Calculated properties

Calculations on the (10-17) surface of Ti5C4O [R-3m] with r2SCAN yield a workfunction of 3.83 eV.
Calculations on CsGeH3 [Pnma] with r2SCAN shifted to the HSE06 gap yield a refractive index along the a axis at 589 nm of 1.90, a refractive index for 589 nm light polarised parallel to the b-axis of 1.92 and a refractive index for 589 nm light polarised parallel to the c-axis of 1.92.
With PBEsol, we obtain for AgInSe2O8 [C2/m] a ΔH_f of -0.80 eV atom⁻¹.
Calculations on As at the S position in NbS4 [C2/c] (frac. coords [0.25, 0.44, 0.56], Wyckoff symbol 8f) with r2SCAN+rVV10 with HSE06 band edges yield a (1-/0) level relative to the valence band maximum of 0.73 eV and a (1-/0) level's depth below the conduction band minimum of 0.87 eV.
Calculations on Mg2In3VS8 [R-3m] with r2SCAN yield a mean Bader charge on magnesium atoms of 1.68 e, a mean Bader charge on indium atoms of 1.47 e, a mean Bader charge on vanadium atoms of 1.61 e and a mean Bader charge on sulfur atoms of -1.17 e.
With r2SCAN, we obtain for YPt2Ge2 [P4/nmm] a first-neighbor distance r(Pt–Ge) of 2.42 Å and a first-neighbor distance r(Y–Ge) of 3.25 Å.
With r2SCAN, we obtain for Ti3IrPtIn3 [P-6] a resistivity–mean free path product along the worst axis of 55.2 ×10⁻¹⁶ Ω m² and a current spin polarization of 5 %.
Calculations on LaCu10Ag [Pmmm] with r2SCAN yield a number of 4d electrons per silver atom in filled states of 9.9 and a silver 4d band centre (filled states only, Fermi level at zero) of -4.64 eV.